Computed values

According to r2SCAN, CsRbZrF6 (P-31c, #163) has a density of states effective mass for electrons of 0.68 m_0, a conduction-band effective DOS at 300 K of 1.4e+19 per cm³, a spacing of the two lowest CBs of 0.23 eV, an effective mass of a hole (m*h) of 22 m_0, a hole density-of-states effective mass of 22 m_0 and an effective density of states for holes at T = 300 K of 2.6e+21 per cm³.
According to r²SCAN+rVV10, RbLuZnS3 (Cmcm) has a density of states effective mass for electrons of 0.77 m_0, a conduction-band effective DOS at 300 K of 1.7e+19 per cm³, a spacing of the two lowest CBs of 0.34 eV, an effective mass of a hole (m*h) of 0.79 m_0, a hole density-of-states effective mass of 1.4 m_0 and an effective density of states for holes at T = 300 K of 4e+19 per cm³.
According to r2SCAN, SrHf(AsO4)2 (C2/m, #12) has a density of states effective mass for electrons of 1.5 m_0, a conduction-band effective DOS at 300 K of 4.8e+19 per cm³, a spacing of the two lowest CBs of 0.80 eV, an effective mass of a hole (m*h) of 4.8 m_0, a hole density-of-states effective mass of 7.4 m_0 and an effective density of states for holes at T = 300 K of 5.1e+20 per cm³.
According to r2SCAN, CsAg2F6 (R-3, #148) has a density of states effective mass for electrons of 15 m_0, a conduction-band effective DOS at 300 K of 1.5e+21 per cm³, a spacing of the two lowest CBs of 0.00 eV, an effective mass of a hole (m*h) of 3.6 m_0, a hole density-of-states effective mass of 14 m_0 and an effective density of states for holes at T = 300 K of 1.3e+21 per cm³.
According to r²SCAN+rVV10, C10H16N2O8 (P-1, #2) has a density of states effective mass for electrons of 6.3 m_0, a conduction-band effective DOS at 300 K of 3.9e+20 per cm³, a spacing of the two lowest CBs of 0.54 eV, an effective mass of a hole (m*h) of 9.5 m_0, a hole density-of-states effective mass of 10 m_0 and an effective density of states for holes at T = 300 K of 8.5e+20 per cm³.
At the r2SCAN level, rhombohedral lead metaniobate (R3m, #160) shows a density of states effective mass for electrons of 16 m_0, a conduction-band effective DOS at 300 K of 1.6e+21 per cm³, a spacing of the two lowest CBs of 0.27 eV, an effective mass of a hole (m*h) of 2.5 m_0, a hole density-of-states effective mass of 10 m_0 and an effective density of states for holes at T = 300 K of 8.2e+20 per cm³.
According to r2SCAN, K2AgPbF8 (P-1) has a density of states effective mass for electrons of 5.5 m_0, a conduction-band effective DOS at 300 K of 3.3e+20 per cm³, a splitting between the lowest CB and the next like-spin CB of 1.12 eV, an energy distance to the bottom of the conduction band of opposite spin of 1.08 eV, an effective mass of a hole (m*h) of 17 m_0 and a hole density-of-states effective mass of 8.5 m_0.
According to r²SCAN+U, SrCoSbO5 (C2/c) has a density of states effective mass for electrons of 8.2 m_0, a conduction-band effective DOS at 300 K of 5.9e+20 per cm³, a splitting between the lowest CB and the next like-spin CB of 0.00 eV, an effective mass of a hole (m*h) of 2.7 m_0, a hole density-of-states effective mass of 3.0 m_0 and an effective density of states for holes at T = 300 K of 1.3e+20 per cm³.
According to r2SCAN, Na2Al2SiS6 (Cc, #9) has a density of states effective mass for electrons of 0.58 m_0, a conduction-band effective DOS at 300 K of 1.1e+19 per cm³, a spacing of the two lowest CBs of 0.41 eV, an effective mass of a hole (m*h) of 4.2 m_0, a hole density-of-states effective mass of 6.6 m_0 and an effective density of states for holes at T = 300 K of 4.3e+20 per cm³.
According to r2SCAN, YZr5O12 (P1, #1) has a density of states effective mass for electrons of 5.7 m_0, a conduction-band effective DOS at 300 K of 3.4e+20 per cm³, a splitting between the lowest CB and the next like-spin CB of 3.27 eV, an energy distance to the bottom of the conduction band of opposite spin of 3.35 eV, an effective mass of a hole (m*h) of 4.0 m_0 and a hole density-of-states effective mass of 3.0 m_0.
At the r²SCAN+rVV10 level, C12H22BN (P2_1, #4) shows a density of states effective mass for electrons of 4.0 m_0, a conduction-band effective DOS at 300 K of 2e+20 per cm³, a spacing of the two lowest CBs of 0.02 eV, an effective mass of a hole (m*h) of 4.7 m_0, a hole density-of-states effective mass of 8.2 m_0 and an effective density of states for holes at T = 300 K of 5.9e+20 per cm³.
According to r²SCAN+U, Ba2CuZnMn2F14 (C2/c, #15) has a density of states effective mass for electrons of 11 m_0, a conduction-band effective DOS at 300 K of 8.6e+20 per cm³, a splitting between the lowest CB and the next like-spin CB of 0.00 eV, an energy distance to the bottom of the conduction band of opposite spin of 2.05 eV, an effective mass of a hole (m*h) of 19 m_0 and a hole density-of-states effective mass of 12 m_0.
According to r²SCAN+rVV10, KInSnCl4 (I4mm, #107) has a density of states effective mass for electrons of 1.5 m_0, a conduction-band effective DOS at 300 K of 4.8e+19 per cm³, a spacing of the two lowest CBs of 0.00 eV, an effective mass of a hole (m*h) of 0.25 m_0, a hole density-of-states effective mass of 0.88 m_0 and an effective density of states for holes at T = 300 K of 2.1e+19 per cm³.
According to r2SCAN, TeO3 (Pnma) has a density of states effective mass for electrons of 0.65 m_0, a conduction-band effective DOS at 300 K of 1.3e+19 per cm³, a spacing of the two lowest CBs of 1.90 eV, an effective mass of a hole (m*h) of 3.1 m_0, a hole density-of-states effective mass of 6.0 m_0 and an effective density of states for holes at T = 300 K of 3.7e+20 per cm³.
At the r2SCAN level, BaSrYBiO6 (F-43m, #216) shows a density of states effective mass for electrons of 1.2 m_0, a conduction-band effective DOS at 300 K of 3.2e+19 per cm³, a spacing of the two lowest CBs of 2.37 eV, an effective mass of a hole (m*h) of 2.2 m_0, a hole density-of-states effective mass of 6.8 m_0 and an effective density of states for holes at T = 300 K of 4.4e+20 per cm³.
According to r2SCAN, Ba2LaZn2TaO8 (P4/mmm, #123) has a density of states effective mass for electrons of 1.1 m_0, a conduction-band effective DOS at 300 K of 2.8e+19 per cm³, a spacing of the two lowest CBs of 1.11 eV, an effective mass of a hole (m*h) of 0.85 m_0, a hole density-of-states effective mass of 1.7 m_0 and an effective density of states for holes at T = 300 K of 5.5e+19 per cm³.
At the r²SCAN+rVV10 level, C30H28N6NiO4S2 (P-1, #2) shows a density of states effective mass for electrons of 5.4 m_0, a conduction-band effective DOS at 300 K of 3.2e+20 per cm³, a spacing of the two lowest CBs of 0.24 eV, an effective mass of a hole (m*h) of 22 m_0, a hole density-of-states effective mass of 10 m_0 and an effective density of states for holes at T = 300 K of 8e+20 per cm³.
According to r2SCAN, Na2HgPdF6 (P1) has a density of states effective mass for electrons of 1.5 m_0, a conduction-band effective DOS at 300 K of 4.7e+19 per cm³, a spacing of the two lowest CBs of 0.53 eV, an effective mass of a hole (m*h) of 13 m_0, a hole density-of-states effective mass of 15 m_0 and an effective density of states for holes at T = 300 K of 1.5e+21 per cm³.
According to r2SCAN, Ba8In8O19 (Cm, #8) has a density of states effective mass for electrons of 0.56 m_0, a conduction-band effective DOS at 300 K of 1e+19 per cm³, a spacing of the two lowest CBs of 0.85 eV, an effective mass of a hole (m*h) of 8.6 m_0, a hole density-of-states effective mass of 6.9 m_0 and an effective density of states for holes at T = 300 K of 4.5e+20 per cm³.
At the r²SCAN+rVV10 level, Yb(OH)2Cl (Pnma) shows a density of states effective mass for electrons of 43 m_0, a conduction-band effective DOS at 300 K of 7e+21 per cm³, a splitting between the lowest CB and the next like-spin CB of 0.00 eV, an effective mass of a hole (m*h) of 2.1 m_0, an effective hole mass in the layer plane of 1.7 m_0 and a hole density-of-states effective mass of 2.8 m_0.
At the r2SCAN level, AgCuMgF6 (P-31c, #163) shows a density of states effective mass for electrons of 12 m_0, a conduction-band effective DOS at 300 K of 1e+21 per cm³, a splitting between the lowest CB and the next like-spin CB of 0.09 eV, an effective mass of a hole (m*h) of 3.4 m_0, a hole density-of-states effective mass of 4.6 m_0 and an effective density of states for holes at T = 300 K of 2.5e+20 per cm³.
According to r2SCAN, Ac2TiN3H (Immm, #71) has a density of states effective mass for electrons of 1.3 m_0, a conduction-band effective DOS at 300 K of 3.7e+19 per cm³, a spacing of the two lowest CBs of 1.06 eV, an effective mass of a hole (m*h) of 0.63 m_0, a hole density-of-states effective mass of 1.0 m_0 and an effective density of states for holes at T = 300 K of 2.6e+19 per cm³.
According to r2SCAN, BaPtO3 (C2/m) has a density of states effective mass for electrons of 3.8 m_0, a conduction-band effective DOS at 300 K of 1.9e+20 per cm³, a spacing of the two lowest CBs of 0.09 eV, an effective mass of a hole (m*h) of 2.6 m_0, a hole density-of-states effective mass of 5.3 m_0 and an effective density of states for holes at T = 300 K of 3e+20 per cm³.
According to r2SCAN, pyrochlore thulium stannate has a density of states effective mass for electrons of 0.35 m_0, a conduction-band effective DOS at 300 K of 5.2e+18 per cm³, a spacing of the two lowest CBs of 1.84 eV, an effective mass of a hole (m*h) of 1.8 m_0, a hole density-of-states effective mass of 4.5 m_0 and an effective density of states for holes at T = 300 K of 2.4e+20 per cm³.
At the r²SCAN+U level, MgNiMn3O8 (R-3m) shows a density of states effective mass for electrons of 2.5 m_0, a conduction-band effective DOS at 300 K of 1e+20 per cm³, a splitting between the lowest CB and the next like-spin CB of 0.03 eV, an energy distance to the bottom of the conduction band of opposite spin of 0.54 eV, an effective mass of a hole (m*h) of 2.4 m_0 and a hole density-of-states effective mass of 4.0 m_0.
According to r2SCAN, MoO2-type technetium dioxide has a density of states effective mass for electrons of 6.2 m_0, a conduction-band effective DOS at 300 K of 3.9e+20 per cm³, a splitting between the lowest CB and the next like-spin CB of 0.00 eV, an effective mass of a hole (m*h) of 2.1 m_0, a hole density-of-states effective mass of 4.4 m_0 and an effective density of states for holes at T = 300 K of 2.3e+20 per cm³.
According to r²SCAN+rVV10, potassium trichlorostannate (R3c, #161) has a density of states effective mass for electrons of 8.6 m_0, a conduction-band effective DOS at 300 K of 6.3e+20 per cm³, a spacing of the two lowest CBs of 0.00 eV, an effective mass of a hole (m*h) of 1.8 m_0, a hole density-of-states effective mass of 2.0 m_0 and an effective density of states for holes at T = 300 K of 6.9e+19 per cm³.
At the r2SCAN level, Al5As3S3 (Pmm2, #25) shows a density of states effective mass for electrons of 0.44 m_0, a conduction-band effective DOS at 300 K of 7.4e+18 per cm³, a spacing of the two lowest CBs of 0.05 eV, an effective mass of a hole (m*h) of 0.42 m_0, a hole density-of-states effective mass of 1.1 m_0 and an effective density of states for holes at T = 300 K of 2.9e+19 per cm³.
According to r²SCAN+rVV10, ReH6Cl12 (P-1, #2) has a density of states effective mass for electrons of 7.0 m_0, a conduction-band effective DOS at 300 K of 4.6e+20 per cm³, a splitting between the lowest CB and the next like-spin CB of 0.01 eV, an energy distance to the bottom of the conduction band of opposite spin of 0.36 eV, an effective mass of a hole (m*h) of 4.6 m_0 and a hole density-of-states effective mass of 4.7 m_0.
According to r²SCAN+U, CrVWO6 (P-31c, #163) has a density of states effective mass for electrons of 2.4 m_0, a conduction-band effective DOS at 300 K of 9.4e+19 per cm³, a splitting between the lowest CB and the next like-spin CB of 0.52 eV, an energy distance to the bottom of the conduction band of opposite spin of 0.70 eV, an effective mass of a hole (m*h) of 3.0 m_0 and a hole density-of-states effective mass of 5.9 m_0.
At the r2SCAN level, Na2(SH)I (P2_1/m, #11) shows a density of states effective mass for electrons of 0.32 m_0, a conduction-band effective DOS at 300 K of 4.5e+18 per cm³, a spacing of the two lowest CBs of 0.60 eV, an effective mass of a hole (m*h) of 1.5 m_0, a hole density-of-states effective mass of 3.5 m_0 and an effective density of states for holes at T = 300 K of 1.6e+20 per cm³.
At the r2SCAN level, SrZnOTe (Pnma, #62) shows a density of states effective mass for electrons of 0.23 m_0, a conduction-band effective DOS at 300 K of 2.8e+18 per cm³, a spacing of the two lowest CBs of 0.69 eV, an effective mass of a hole (m*h) of 0.45 m_0, a hole density-of-states effective mass of 0.77 m_0 and an effective density of states for holes at T = 300 K of 1.7e+19 per cm³.